La2CoPtO6 (space group R-3) | r2SCAN+U | in-plane (ab) electron effective mass 2.5 m_e | c-axis electron effective mass 2.5 m_e
C11H12O2S2 (space group P21) | r2SCAN+rVV10 | electron effective mass m* along a direction tilted 2° from the reciprocal axis a* 2.2 m_e | b-axis electron effective mass 3.1 m_e | electron effective mass along a direction 2° from [001] 15 m_e
KLiTiO3 (space group Cmcm) | DFT-r2SCAN | c-axis electron effective mass 1.2 m_e | electron effective mass along [100] 2.0 m_e | b-axis electron effective mass 20 m_e
LiAuCl4 (space group C2/c) | DFT-r2SCAN | b-axis electron effective mass 2.3 m_e | effective mass of electrons at an angle of 2° to the normal of the ab plane 2.5 m_e | m_e* (2° from [100]) 9.5 m_e
Pb2Bi2O7 (space group Cm) | DFT-r2SCAN | b-axis electron effective mass 0.38 m_e | electron effective mass along [100] 0.44 m_e | conduction-band effective mass normal to the (001) plane 0.96 m_e
Cs2(SH)Cl (space group P4/nmm) | r2SCAN+rVV10 | in-plane (ab) electron effective mass 0.84 m_e | c-axis electron effective mass 0.30 m_e
In2Nb3F9 (space group C2/m) | DFT-r2SCAN | effective mass of electrons at an angle of 5° to the normal of the ab plane 14 m_e | b-axis electron effective mass 22 m_e
BeGa2S4 (space group I-42m) | DFT-r2SCAN | in-plane (ab) electron effective mass 0.24 m_e | c-axis electron effective mass 0.42 m_e
AlSnF5 (space group Immm) | DFT-r2SCAN | b-axis electron effective mass 0.62 m_e | electron effective mass along [100] 0.63 m_e | c-axis electron effective mass 1.8 m_e
Mn3(SeO3)3·H2O (space group P-1) | r2SCAN+U | m_e* (15° from [100]) 5.4 m_e | electron mass 8° off the [01−1] direction 36 m_e | electron mass 13° off the [1−1−1] direction 37 m_e
Sr2PN3 (space group Cmcm) | DFT-r2SCAN | electron effective mass along [100] 0.48 m_e | b-axis electron effective mass 0.94 m_e | c-axis electron effective mass 1.1 m_e
Ce2Ti2SiO9 (space group C2/m) | r2SCAN+U | b-axis electron effective mass 0.88 m_e | electron effective mass along a direction 4° from [001] 33 m_e